Simulation summary

Task: estimate the r²SCAN result for Cu2NiO2 in R-3m (remark: another spin order may be lower).
Answer: magnetic moment 1.63 μB per formula unit

Q: What does r²SCAN give for Ti2V2Zn in I4/mmm?
A: The magnetic moment is 0.00 μB per formula unit.

Q: What does r²SCAN give for CaPm31N31S in I4mm (remark: 4f moments left out)?
A: The magnetic moment is 0.00 μB per formula unit.

Task: estimate the r²SCAN result for RbLuMgS3 in Cmcm.
Answer: magnetic moment 0.00 μB per formula unit

Q: What does r²SCAN give for CaMg2NiIn2 in Cmcm?
A: The magnetic moment is 0.00 μB per formula unit.

Task: estimate the r²SCAN result for Co21Cu6Al25Ge2 in Cmmm (remark: the magnetic order is undecided).
Answer: magnetic moment 0.00 μB per formula unit

Q: What does r²SCAN give for ScNbO3 in Pca21?
A: The magnetic moment is 0.00 μB per formula unit.

Task: estimate the GGA-PBE result for LiSc6Mg in P-6m2.
Answer: magnetic moment 0.00 μB per formula unit

Task: estimate the r²SCAN result for Ru3Co4Sn2 in P-3m1 (remark: not the ground state).
Answer: magnetic moment 6.55 μB per formula unit

Task: estimate the r²SCAN result for Mn2CoGe2 in Pnma.
Answer: magnetic moment 7.71 μB per formula unit

Task: estimate the r²SCAN result for Pb2ScTaO6 in R3.
Answer: magnetic moment 0.00 μB per formula unit

Task: estimate the r²SCAN+D3(BJ) result for Hf6ZrTiP2 in P4/mmm (remark: another spin order may be lower).
Answer: magnetic moment 1.85 μB per formula unit

Task: estimate the r²SCAN+rVV10 result for CsInZr2O6 in C2/m.
Answer: magnetic moment 0.00 μB per formula unit

Q: What does HSE give for MgSb2S4 in Pnma?
A: The magnetic moment is 0.00 μB per formula unit.

Task: estimate the vdW-DF-cx result for MnFeGe in Pnma.
Answer: magnetic moment 4.83 μB per formula unit

Q: What does revTPSS give for Ti2Ag3 in P4/nmm (remark: other calculations of this phase find no net moment)?
A: The magnetic moment is 0.63 μB per formula unit.

Task: estimate the r²SCAN result for Pd3Pb2P in Cmc21.
Answer: magnetic moment 0.00 μB per formula unit

Q: What does r²SCAN give for FeCoAu4 in Pm (remark: another spin order may be lower)?
A: The magnetic moment is 5.29 μB per formula unit.

Q: What does r²SCAN give for CuW2N3 in P-3m1?
A: The magnetic moment is 0.00 μB per formula unit.

Task: estimate the r²SCANh result for fluorite-type PtAl2 in Fm-3m.
Answer: magnetic moment 0.00 μB per formula unit

Q: What does r²SCAN give for Fe2OF3 in Pmn21 (remark: not the ground state; doubtful)?
A: The magnetic moment is 9.0 μB per formula unit.

Task: estimate the HSE result for BaCa2F6 in P-3m1.
Answer: magnetic moment 0.00 μB per formula unit

Q: What does GGA-PBEsol give for ScZr2Bi in Cmcm?
A: The magnetic moment is 0.00 μB per formula unit.

Task: estimate the GGA-PBEsol result for CoPd in P-6m2.
Answer: magnetic moment 2.24 μB per formula unit